DFT results

| Crystal | Space group | Theory | Result |
|---|---|---|---|
| tantalum silicide TaSi | No. 187 | r²SCAN | ρλ figure of merit for basal-plane transport 10.65 10⁻¹⁶ Ω m²; bulk resistivity × MFP, c direction 12.82 10⁻¹⁶ Ω m² |
| Mg-Sc-Sn compound MgSc2Sn | No. 123 | r²SCAN | ρλ figure of merit for basal-plane transport 14.29 10⁻¹⁶ Ω m²; bulk resistivity × MFP, c direction 17.25 10⁻¹⁶ Ω m² |
| Hf-Zn-Cu compound Hf2ZnCu | No. 123 | r²SCAN | ρλ figure of merit for basal-plane transport 9.584 10⁻¹⁶ Ω m²; bulk resistivity × MFP, c direction 13.87 10⁻¹⁶ Ω m² |
| Hf-Ga-Al compound HfGaAl | No. 187 | GGA-PBEsol | ρλ figure of merit for basal-plane transport 17.97 10⁻¹⁶ Ω m²; bulk resistivity × MFP, c direction 7.402 10⁻¹⁶ Ω m² |
| Sc3MgIn2 | P4/mmm | GGA-PBEsol | ρλ figure of merit for basal-plane transport 19.01 10⁻¹⁶ Ω m²; bulk resistivity × MFP, c direction 35.03 10⁻¹⁶ Ω m²; polycrystalline Poisson's ratio ν (Hill average) 0.297 |
| LaAuPdGe2 | I-4m2 | GGA-PBEsol | ρλ figure of merit for basal-plane transport 16.78 10⁻¹⁶ Ω m²; bulk resistivity × MFP, c direction 9.595 10⁻¹⁶ Ω m²; polycrystalline Poisson's ratio ν (Hill average) 0.331; longitudinal sound velocity v_l (polycrystalline) 4.120 km/s; transverse wave speed c_T in a polycrystalline solid 2.070 km/s; θ_D from the mean sound velocity 256.3 K |